compound  system  functional  percentage ratio of third-order to harmonic forces under classical thermal sampling  100 × τ_4ph⁻¹/τ_total⁻¹ for heat-carrying modes  Wigner coherence term as a percentage of total κL
black phosphorus (P)  at a temperature of 600 K  r2SCAN+rVV10  20  18  0.00